Computed values

Compound; Symmetry; Method; Result
scandium oxide (Sc2O3); R-3c; LDA; cell volume V (hexagonal axes, 30 atoms) 337.9 Å³
strontium zinc germanide (Sr2Zn3Ge); Pmm2; r2SCAN+rVV10; unit cell volume (Z = 1) 147.7 Å³
Cs2NaInClF5; I4mm; PET-OMat-S+D3(BJ) (machine-learned potential); "volume of the conventional unit cell 405.2 Å³; number of formula units Z 2; volume per atom 20.26 Å³"
gold indium chloride (AuInCl4); C2/m; PBEsol+D3; cell volume (12 atoms) 276.3 Å³
tantalum manganese gallium nitride (Ta3Mn2GaN); Fd-3m; r2SCAN; "unit-cell volume 1529 Å³; number of atoms in the cell 112; volume per atom 13.65 Å³"
cerium hafnium nitride (CeHf2N4); Cmcm; r2SCAN+rVV10; "cell volume V (28 atoms) 357.8 Å³; volume per atom 12.78 Å³"
Ta2Nb2Mo3 intermetallic; R-3m; r2SCAN; "unit cell volume (hexagonal axes) 353.4 Å³; number of atoms in the cell 21"
PoPBr; P3m1; PET-MAD-S 1.6+D3(BJ) (machine-learned potential); "volume of the unit cell (3 atoms) 86.70 Å³; volume per atom 28.90 Å³"